NaLuRhSb (space group Imm2)
functional: PBEsol
volume of the conventional unit cell: 148.5 Å³
number of atoms in the cell: 8

SrBaIrO4 (space group I4mm)
functional: SevenNet-0 (machine-learned potential)
volume of the conventional unit cell (Z = 2): 211.6 Å³
volume per atom: 15.12 Å³

CaZn2N2 (space group P-3m1)
functional: BLYP
volume of the conventional unit cell: 65.70 Å³
number of atoms in the cell: 5

Cs3TlCd2Ti2O8 (space group P-4)
functional: LDA
volume of the conventional unit cell (Z = 1): 297.4 Å³

Ta2MoCN2 (space group Pm)
functional: PBEsol
volume of the conventional unit cell: 63.08 Å³
number of atoms in the cell: 6
volume per atom: 10.51 Å³

Cs2LiMn3F12 (space group R-3m)
functional: PBE+U
volume of the conventional unit cell (hexagonal axes): 871.6 Å³
number of formula units Z: 3
volume per atom: 16.14 Å³

nickel monosilicide (space group Pmmn)
functional: PBEsol
volume of the conventional unit cell (Z = 2): 45.18 Å³

tetragonal CsAuCl3 perovskite (space group I4/mmm)
functional: SCAN
volume of the conventional unit cell: 606.0 Å³
number of atoms in the cell: 20

Cd4HgSe5 (space group I4/mmm)
functional: GAM
volume of the conventional unit cell (20 atoms): 520.6 Å³

TiWCr2C2 (space group P4mm)
functional: PBEsol
volume of the conventional unit cell: 63.93 Å³
number of formula units Z: 1

AgCO2 (space group P21/c)
functional: r2SCAN+rVV10
volume of the conventional unit cell: 186.1 Å³
number of atoms in the cell: 16

Ni4AsN7 (space group R3)
functional: PBEsol
volume of the conventional unit cell (hexagonal axes): 327.9 Å³
number of formula units Z: 3
volume per atom: 9.107 Å³